formula & space group & functional & high-frequency dielectric constant ε$_{∞}$ (r2SCAN) \\
\hline
orthorhombic CsNaCaI$_{3}$Br & No. 62 & r2SCAN meta-GGA & 3.08 \\
ZrTi2O6 & P42/mnm & r2SCAN meta-GGA & 6.12 \\
rhombohedral Sc$_{3}$RhO$_{6}$ & No. 148 & r2SCAN meta-GGA & 5.07 \\
tetragonal Na$_{2}$HgSiTe$_{4}$ & No. 82 & r2SCAN meta-GGA & 6.25 \\